We ran SevenNet-l3i5 (machine-learned potential) on AuZn (P63/mmc) and found that its volume of the conventional unit cell (Z = 2) is 77.28 Å³. When In2AlGaSe3Te (Pm, No. 6) is calculated with rev-vdW-DF2, the volume of the conventional unit cell is 230.2 Å³ and the number of atoms in the cell is 8. When TaTi2CN2 (Cm, No. 8) is calculated with PET-OMat-S (machine-learned potential), the volume of the conventional unit cell is 125.6 Å³, the number of formula units Z is 2 and the volume per atom is 10.47 Å³. When In3AlSn4 (Cmmm) is calculated with PBEsol, the volume of the conventional unit cell is 401.2 Å³ and the number of formula units Z is 2. We ran SevenNet-0 (machine-learned potential) on ordered SnS1.25Se0.75 (Cm, No. 8) and found that its volume of the conventional unit cell is 620.7 Å³ and its number of atoms in the cell is 24. When TiZrO4 (P21, No. 4) is calculated with SevenNet-l3i5 (machine-learned potential), the volume of the conventional unit cell is 132.8 Å³, the number of formula units Z is 2 and the volume per atom is 11.07 Å³. We ran MACE-MPA-0 (machine-learned potential) on Sc2HfP2 (P4/mbm) and found that its volume of the conventional unit cell (10 atoms) is 176.1 Å³ and its volume per atom is 17.61 Å³. When Cu3GaO6 (Pnma, No. 62) is calculated with r²SCAN, the volume of the conventional unit cell (40 atoms) is 416.8 Å³ and the volume per atom is 10.42 Å³.